DFT results

Q: What does r2SCAN meta-GGA give for monoclinic Al2Ag4Sr3 (No. 12)?
A: The elastic modulus c11 is 56.7 GPa, the elastic modulus c12 is 29.9 GPa, the elastic modulus c13 is 27.9 GPa, the elastic modulus c22 is 88.0 GPa, the elastic modulus c23 is 23.2 GPa and the elastic modulus c33 is 67.6 GPa.

Task: estimate the r2SCAN+rVV10 result for cubic LaMg(110) grown on cubic ScAuSn(110) (remark: this method failed a lab check: work of separation).
Answer: separation work 2.18 J/m^2

Task: estimate the DFT (PBEsol) result for the neutral point defect Co_Ru (next to 1 Co, 5 Ru and 8 Ti) in tetragonal CoRu3TaTi3 (No. 99) (32 atoms/cell).
Answer: density of electronic states g(E) within roughly 0.4 eV on either side of the Fermi level 0.653 states/eV per atom, spin polarisation near the Fermi level 12.95 %, net spin magnetisation per cell 6.999 μ_B and maximum local spin moment 1.251 μ_B

Q: What does r2SCAN + SOC give for cubic ScLiFr2F6 (No. 225)?
A: The spin splitting of the valence band is 0.00 meV, the coefficient α of the SOC-induced valence-band spin splitting is 0.00 eV Å, the split-off gap in the conduction band is 0.027 eV, the magnitude of the conduction-band spin splitting is 0.00 meV and the conduction-band spin-splitting constant α is 0.00 eV Å.

Task: estimate the r2SCAN meta-GGA result for tetragonal Ir9HfSc2 (No. 123).
Answer: electric field gradient asymmetry η at the hafnium nucleus 0.00

Task: estimate the r2SCAN meta-GGA result for tetragonal Bi2SmO4Cl (No. 123).
Answer: root-mean-square displacement of chlorine along the c axis at 298 K 0.139 Å and √⟨u_⊥c²⟩ of Cl at 298 K 0.136 Å

Task: estimate the r2SCAN meta-GGA result for CuTe2 (Pa-3).
Answer: phonon contribution to the Helmholtz free energy (T = 50 K) 16 meV atom⁻¹, phonon contribution to the Helmholtz free energy (T = 100 K) 9 meV atom⁻¹, phonon contribution to the Helmholtz free energy (T = 200 K) -22 meV atom⁻¹, phonon contribution to the Helmholtz free energy (T = 298 K) -64 meV atom⁻¹, phonon contribution to the Helmholtz free energy (T = 600 K) -239 meV atom⁻¹ and phonon contribution to the Helmholtz free energy (T = 1000 K) -531 meV atom⁻¹

Q: What does PET-MAD-S 1.6 (machine-learned potential) give for trigonal magnesium hexafluorostannate (No. 149)?
A: The lowest optical-branch frequency at the BZ center (negative for an imaginary mode) is 136.2 1/cm.

Task: estimate the r2SCAN meta-GGA result for orthorhombic Cu3Ca2O5 (No. 65) (evaluated at temperature T = 300 K).
Answer: frequency below which phonons contribute 50% of κ_L 114 1/cm and frequency below which phonons contribute 90% of κ_L 251 1/cm

Task: estimate the r2SCAN meta-GGA result for the point defect Zr_Si in non-crystalline SiO2 (mean across sites) (remark: the same calculation in HSE06 failed its lab check; a learned potential made the glass; only 2 of 6 sites gave a value).
Answer: trap level E_t − E_v (1+/0) -0.31 eV

Task: estimate the r2SCAN meta-GGA result for an isolated Cu solute atom in rhombohedral Ir3Se8 (No. 148) (remark: it replaces Ir).
Answer: ΔH_soln (at solute saturation) -0.30 eV and ΔV 0.9 Å³ per solute atom

Q: What does r2SCAN+rVV10 give for the 57Fe Mössbauer effect in orthorhombic AlFeH3 (No. 63)?
A: The δ(Fe) relative to α-Fe is 0.10 mm/s, the Mössbauer quadrupole splitting of iron is 0.81 mm/s, the zz component of the Fe electric-field-gradient tensor in its principal axis system is 4.82 ×10²¹ V/m² and the electric field gradient asymmetry η at the iron nucleus is 0.25.

Q: What does r2SCAN meta-GGA give for tetragonal Al3NbTi4 (No. 123)?
A: The mean atoms-in-molecules (AIM) charge on Ti is 0.83 e, the mean atoms-in-molecules (AIM) charge on Nb is -0.82 e and the mean atoms-in-molecules (AIM) charge on Al is -0.84 e.

Q: What does r2SCAN meta-GGA give for monoclinic Cu5Rh (No. 12)?
A: The elastic shear modulus is 55.9 GPa, the modulus of elasticity is 152 GPa, the ν is 0.36, the ρ_calc is 9.77 g/cm³, the bulk modulus is 179 GPa and the A^U is 2.1.

Q: What does r2SCAN+rVV10 give for orthorhombic ZnCsO (No. 71)?
A: The DOS effective mass m_d* of the conduction band is 3.1 m₀, the N_C (300 K) is 1.4e+20 per cm³, the spacing of the two lowest CBs is 2.03 eV, the hole effective mass m_p* is 1.1 m₀, the hole density-of-states effective mass is 3.6 m₀ and the hole effective density of states (Nv) at 300 K is 1.7e+20 per cm³.

Task: estimate the r2SCAN meta-GGA result for tetragonal InRh4NbMg2 (No. 123).
Answer: ⟨V_Bader⟩(Mg) 5.1 Å³, ⟨V_Bader⟩(Nb) 13.2 Å³, ⟨V_Bader⟩(Rh) 20.9 Å³ and ⟨V_Bader⟩(In) 16.2 Å³

Task: estimate the r2SCAN meta-GGA result for tetragonal AgPd4Y5 (No. 123).
Answer: incompressibility 91 GPa

Task: estimate the r2SCAN meta-GGA result for V2In2C (P-3m1).
Answer: ρ_calc 7.27 g/cm³, ΔE vs. competing phases 114 meV atom⁻¹, cohesive energy of the solid 4.59 eV/atom and D(E_F) 0.47 per eV per atom

Q: What does HSE06 hybrid DFT give for MgLa3O (Pmmm)?
A: The atomic volume is 28 Å³/atom.

Q: What does r2SCAN meta-GGA give for orthorhombic Ag5RuY6 (No. 65)?
A: The unscreened plasma energy of the conduction electrons is 4.21 eV, the minimum unscreened plasma energy over polarizations is 3.78 eV, the lowest bulk plasmon energy is 11.54 eV, the −ε_1/ε_2 at 633 nm is 0.27, the solar absorptivity of the opaque material is 40 % and the luminous transmittance T_lum for a 10 nm thin film is 42 %.

Task: estimate the r2SCAN meta-GGA result for tetragonal GaMgLiF6 (No. 102).
Answer: m* of holes parallel to the (001) plane 3.3 m₀ and effective hole mass along the crystallographic c axis 4.2 m₀

Task: estimate the r2SCAN meta-GGA result for La8RhCu2 (C2/m).
Answer: unscreened plasma energy of the conduction electrons 2.55 eV, minimum unscreened plasma energy over polarizations 2.27 eV, lowest bulk plasmon energy 10.73 eV, −ε_1/ε_2 at 633 nm 0.43, solar absorptivity of the opaque material 35 % and luminous transmittance T_lum for a 10 nm thin film 22 %

Q: What does HSE06 + SOC give for the InAlP (In content 62.5%)/ZnSe heterojunction, strained to GaAs (110)?
A: The VBO (In0.625Al0.375P − ZnSe) is 0.377 eV, the calculated band gap E_g of In0.625Al0.375P is 2.078 eV and the calculated band gap E_g of ZnSe is 2.318 eV.

Task: estimate the r2SCAN meta-GGA result for NaNd3GeS7 (P63).
Answer: isochoric specific heat capacity (298 K) 0.363 J g⁻¹ K⁻¹